| formula | symmetry | method | result |
|---|---|---|---|
| InTaF3 | P-3 | r²SCAN | conventional cell volume 573.9 Å³; number of atoms in the cell 30; volume per atom 19.13 Å³ |
| Na2ClF | P4/mmm | BLYP | conventional cell volume (4 atoms) 77.66 Å³ |
| Sc2HfO | P63/mmc | PBEsol+U | conventional cell volume 132.7 Å³; number of atoms in the cell 8 |
| Ba2FeVO5 | Cmmm | r²SCAN+U | conventional cell volume (18 atoms) 251.6 Å³ |
| TiCoSn | F-43m | LDA | conventional cell volume 196.4 Å³; number of formula units Z 4 |
| Ni3Mo4O15 | P-1 | r²SCAN+U+rVV10 | conventional cell volume 488.4 Å³; number of atoms in the cell 44 |
| NiAg4Sn | C2/m | HSEsol | conventional cell volume 197.6 Å³; number of atoms in the cell 12 |
| Al3BNAs2P | Cm | PET-OMat-S (machine-learned potential) | conventional cell volume (16 atoms) 270.8 Å³ |
| YCuIn5 | P4/mmm | HSEsol | conventional cell volume (7 atoms) 156.8 Å³; volume per atom 22.41 Å³ |
| RbKTe | P4/nmm | r²SCAN | conventional cell volume 267.8 Å³; number of atoms in the cell 6 |
| Ti6AgAu | Pm-3 | r²SCAN-L | conventional cell volume (8 atoms) 133.6 Å³ |
| HfZr2TiSe8 | P-42m | MACE-MPA-0 (machine-learned potential) | conventional cell volume 284.2 Å³; number of formula units Z 1 |
| Y2HfO5 | C2/m | r²SCAN | conventional cell volume (Z = 4) 449.0 Å³ |
| Zr2C | P-3m1 | GGA-PBEsol | conventional cell volume 50.70 Å³; number of formula units Z 1 |
| BiInTe3 | R3m | HSE06+D3 | conventional cell volume (hexagonal axes) 461.1 Å³; number of atoms in the cell 15 |
| La3YIn4O12 | Pm | HSE06 | conventional cell volume 274.3 Å³; number of formula units Z 1 |
| TaNbNi | Fddd | MACE-MPA-0 (machine-learned potential) | conventional cell volume 767.9 Å³; number of formula units Z 16 |
| TaIr3Al2 | P4/mmm | r²SCAN | conventional cell volume 85.13 Å³; number of formula units Z 1; volume per atom 14.19 Å³ |
| ScAlN2 | P-4m2 | PET-OMat-S (machine-learned potential) | conventional cell volume 50.34 Å³; number of formula units Z 1 |
| brookite TiO2 | Pbca | GGA-PBE | conventional cell volume (Z = 8) 264.1 Å³ |
| InAl3P2As2 | Cmm2 | GGA-PBEsol | conventional cell volume 364.0 Å³; number of formula units Z 2 |
| In2GaP3 | Imm2 | MACE-MPA-0 (machine-learned potential) | conventional cell volume 296.8 Å³; number of formula units Z 2 |
| BaCuSF | P4/nmm | r²SCAN-L | conventional cell volume (Z = 2) 152.1 Å³; volume per atom 19.01 Å³ |
| FrRuF6 | R-3 | r²SCAN | conventional cell volume (hexagonal axes, Z = 3) 443.5 Å³; volume per atom 18.48 Å³ |
| Ba3SrSn2S8 | C2 | HSE06 | conventional cell volume 837.2 Å³; number of formula units Z 2 |
| BeSnAs2 | Pna2_1 | r²SCAN | conventional cell volume 355.4 Å³; number of formula units Z 4 |
| NbZn2Al | P4/mmm | LDA | conventional cell volume 57.32 Å³; number of formula units Z 1 |
| TiRhAg | C2/c | r²SCAN | conventional cell volume 186.0 Å³; number of atoms in the cell 12 |
| Pb2CdSeTe2 | P3m1 | r²SCAN | conventional cell volume 183.9 Å³; number of formula units Z 1; volume per atom 30.65 Å³ |
| CsPaP2 | R-3m | r²SCAN+rVV10 | conventional cell volume (hexagonal axes, 12 atoms) 367.0 Å³ |
| HfNb2Pd15Si3 | Cmmm | PET-OMAD-S (machine-learned potential) | conventional cell volume (Z = 2) 632.7 Å³; volume per atom 15.06 Å³ |
| NaAgCl5 | C2/c | r²SCAN+rVV10 | conventional cell volume 812.6 Å³; number of atoms in the cell 28; volume per atom 29.02 Å³ |